DFT results

We ran HSE on Ti₄Ir₂Si₃Ge in Amm2, orthorhombic and found that its cell volume V is 293.2 Å³ and its number of formula units Z is 2.

When cubic perovskite BaSiO₃ is calculated with B3PW91, the cell volume V is 54.31 Å³ and the number of formula units Z is 1.

We ran r²SCAN on the Y-Zr-In compound Y₄ZrIn₅ in P4/mmm, tetragonal and found that its cell volume V (Z = 1) is 253.0 Å³.

We ran r²SCAN on the Lu-Ir-Ga compound Lu₂IrGa₈ in P4/mmm, tetragonal and found that its cell volume V is 196.0 Å³, its number of formula units Z is 1 and its volume per atom is 17.82 Å³.

We ran r²SCAN on L12 AuTi₃ and found that its cell volume V (Z = 1) is 66.78 Å³ and its volume per atom is 16.70 Å³.

When CrP₂O₈ in C2/c, monoclinic is calculated with r²SCAN, the cell volume V (44 atoms) is 563.2 Å³.

When CuAlSeTe in I2₁2₁2₁, orthorhombic is calculated with GGA-PBEsol, the cell volume V is 383.6 Å³, the number of formula units Z is 4 and the volume per atom is 23.98 Å³.

When Nb4VTl in Amm2 is calculated with PET-OMat-S (machine-learned potential), the cell volume V is 219.1 Å³ and the number of formula units Z is 2.

We ran GGA-PBEsol on Pd₄InSn₂Sb (palladium indium tin antimonide) in I4/mmm, tetragonal and found that its cell volume V (Z = 2) is 322.7 Å³.

When LiZnP (lithium zinc phosphide) in F4̄3m, cubic is calculated with r²SCAN, the cell volume V is 185.8 Å³ and the number of formula units Z is 4.

We ran GGA-PBEsol on ReO3-type ScF₃ and found that its cell volume V is 65.00 Å³ and its number of atoms in the cell is 4.

When ordered PbBr₀.₅Cl₁.₅ in C2/m, monoclinic is calculated with r2SCAN+rVV10, the cell volume V (24 atoms) is 776.9 Å³.

When CuGaO₂ (copper gallium oxide) in R3m, rhombohedral is calculated with PW91, the cell volume V (hexagonal axes) is 150.8 Å³, the number of atoms in the cell is 12 and the volume per atom is 12.57 Å³.

We ran r2SCAN+rVV10 on LaIn₃I₆ (lanthanum indium iodide) in P2₁/c, monoclinic and found that its cell volume V (20 atoms) is 848.2 Å³.

When Sc₂O₂S in P3̄m1, trigonal is calculated with r²SCAN, the cell volume V is 67.80 Å³, the number of atoms in the cell is 5 and the volume per atom is 13.56 Å³.

When Ca₃Cu₂Sn₂P₄ (calcium copper tin phosphide) in P3̄m1, trigonal is calculated with r2SCAN+rVV10, the cell volume V is 237.6 Å³, the number of atoms in the cell is 11 and the volume per atom is 21.60 Å³.